DFT results

Ta3Ru2In3 (space group P-62m, No. 189) | hybrid DFT (HSE06) | volume: 18.0 Å^3/atom
FeTaSe3 (space group P21/m, No. 11) | Meep, on r²SCAN+rVV10 | wire-grid PER at 365 nm: 20.0 dB | transmission of the wire grid at 365 nm: 67 %
Hf8RhPd3 (space group P4/mmm, No. 123) | DFT (r2SCAN) | real part ε_1 of the complex permittivity for 633 nm light: -1.2 | ε″(633 nm): 28
L12 Pt3In (space group Pm-3m), +1.5% uniaxial strain along [111] | optB88-vdW | lowest zone-centre optic mode frequency (negative when imaginary): 88.15 cm-1
Ga2AlN3 (space group Imm2) | DFT (r2SCAN) | percent change in lattice parameter a per 1% change in volume: 0.33 | percent change in lattice parameter b per 1% change in volume: 0.33 | percentage change in lattice constant c for a volume change of 1%: 0.34
Ta5Ga13 (space group Cmmm) | DFT (r2SCAN) | density of states at the Fermi level with spin-orbit coupling: 0.24 per eV per atom
C14H4I6N4 (space group P-1, No. 2) | DD-RSH-CAM | theoretical band gap: 3.42 eV
K2LaNb6Cl18 (space group R-3) | DFT (r2SCAN) | average electron effective mass: 42.00 mₑ
ordered InGaTe0.5Se2.5 (space group Cm, No. 8) | PBEsol+D3 (remark: doubtful: it includes the strain energy of another functional's geometry) | InGaSe3–InGaTe3 mixing energy (Cmc21 endmembers as reference): 3.170 meV atom⁻¹
Cs2Se2O7 (space group P21, No. 4) | hybrid DFT (HSE06) | theoretical direct gap E_g^dir: 5.58 eV | theoretical E_gap with SO coupling: 5.45 eV
ScZn12 (space group I4/mmm, No. 139) | DFT (r2SCAN) | largest phonon frequency in the Brillouin zone: 297 cm-1 | average phonon wavenumber: 141 cm-1 | Debye temperature Θ_D based on the mean phonon frequency ⟨ω⟩: 271 K | widest phononic band gap: 0 cm-1 | vibrational zero-point energy: 26.2 meV atom⁻¹ | constant-volume specific heat (Cv, 298 K): 0.374 J/g·K
MgBi2 (space group I4122, No. 98) | PET-OMAD-S (machine-learned potential) | volume: 32.4 Å^3/atom
MgTiN2 (space group Cm, No. 8) | DFT (r2SCAN) | E_form: -1.56 eV per atom
Hf2RuPdSb2 (space group I-42d, No. 122), for T = 300 K | DFT (r2SCAN) | lattice thermal conductivity along the a axis within a single 100 nm grain: 6.8 W/mK | κ_L along b in a single 100 nm grain: 6.8 W/mK | lattice thermal conductivity κ_L of an individual 100 nm crystallite along the c axis: 6.5 W/mK
BaCuGe (space group P213, No. 198) | DFT (r2SCAN) | reflectivity at 450 nm: 49 % | reflectivity at 550 nm: 51 % | reflectivity at 633 nm: 44 % | reflectivity at 650 nm: 44 %
RhBi3 (space group Pnma) | r²SCAN+rVV10 | C_abs/V of a small sphere in water (400–700 nm): 11 μm²/μm³ | C_abs/V of a small sphere in water (700–1350 nm): 4.1 μm²/μm³
Y5Rh6In (space group Immm, No. 71) | DFT (r2SCAN) | volume: 19.3 Å^3/atom
GaAs/In0.4375Ga0.5625As0.75P0.25 heterojunction grown on GaAs(001) | HSE06 + spin-orbit coupling | conduction band discontinuity ΔE_c (positive if higher in In0.4375Ga0.5625As0.75P0.25): -0.207 eV | valence band discontinuity ΔE_v (positive if higher in GaAs): -0.041 eV | theoretical E_g(GaAs): 1.304 eV | theoretical E_g(In0.4375Ga0.5625As0.75P0.25): 1.056 eV
BaZnOSe (space group Cmcm, No. 63) | DFT (r2SCAN) | rms displacement of Ba along the a axis at 298 K: 0.098 Å | Ba rms displacement from equilibrium along b, ⟨u_b²⟩^(1/2), at 298 K: 0.101 Å | rms thermal displacement of Ba atoms parallel to c at 298 K: 0.097 Å | rms displacement of Zn along the a axis at 298 K: 0.091 Å | Zn rms displacement from equilibrium along b, ⟨u_b²⟩^(1/2), at 298 K: 0.088 Å | rms thermal displacement of Zn atoms parallel to c at 298 K: 0.090 Å
Rh2SnSb (space group Pmc21, No. 26) | DFT (r2SCAN) | density of states at the Fermi level with spin-orbit coupling: 0.18 per eV per atom
Sr3Ga4Sn2 (space group C2/m, No. 12) | DFT (r2SCAN) | electric field gradient V_zz at Sn: -7.91 ×10²¹ V/m² | Sn quadrupolar asymmetry parameter η_Q: 0.03
LaZr5 (space group P-6m2, No. 187) | DFT (r2SCAN) | PDOS(E_F) of lanthanum 5d orbitals per eV per atom of La: 1.12 | PDOS(E_F) of lanthanum 4f orbitals per eV per atom of La: 0.17 | PDOS(E_F) of zirconium 4d orbitals per eV per atom of Zr: 0.74
NiB2S4O16 (space group C2/c, No. 15) | r²SCAN+U | largest phonon frequency in the Brillouin zone: 1419 cm-1 | highest Γ-point LO phonon wavenumber: 1416 cm-1 | average phonon wavenumber: 586 cm-1 | Debye temperature Θ_D based on the mean phonon frequency ⟨ω⟩: 1124 K | widest phononic band gap: 120 cm-1 | vibrational zero-point energy: 108.9 meV atom⁻¹
K2PaTe3 (space group C2/m, No. 12) | r²SCAN+rVV10 shifted to the HSE06 gap | theoretical offset of the absorption onset above the band gap: 0.43 eV | direct absorption edge (α = 10 μm⁻¹): 3.90 eV | α at 589 nm (direct transitions only): 0.00 per μm | η_max of an ideal 0.5 μm thick solar cell (direct transitions only): 4.3 %